Crystal & Space group & Functional & Unit cell volume (Z = 2) [Å³] \\
\hline
CaOBr$_2$ & Cm, No. 8 & r²SCAN & 191.4 \\